ordered Hf0.25Zr0.5Ti0.25N (Pmm2) by SevenNet-l3i5 (machine-learned potential) => cell volume V 92.03 Å³, number of atoms in the cell 8, volume per atom 11.50 Å³
ordered Hf0.5Zr0.5O2 (Pban) by SevenNet-0 (machine-learned potential) => volume of the unit cell (12 atoms) 138.1 Å³, volume per atom 11.51 Å³
Al2PAs (P-4m2) by DFT (PBE) => conventional cell volume (4 atoms) 88.60 Å³
Pd1 Pt1 Zn8 (P4/m) by DFT (PBEsol) => conventional cell volume 137.4 Å³, number of atoms in the cell 10
Li1 Sc1 Sr1 Te3 (P2_1/m) by r²SCAN+rVV10 => volume of the unit cell 349.8 Å³, number of atoms in the cell 12, volume per atom 29.15 Å³
Sb3 Y2 Zr1 (I4/mmm) by DFT (PBEsol) => unit cell volume 322.4 Å³, number of formula units Z 2, volume per atom 26.87 Å³
Cd3 Mg2 S4 Te1 (I-4m2) by PET-OMat-S (machine-learned potential) => conventional cell volume 533.2 Å³, number of formula units Z 2
cubic hafnium(IV) oxide by PET-OMat-S (machine-learned potential) => conventional cell volume 130.4 Å³, number of formula units Z 4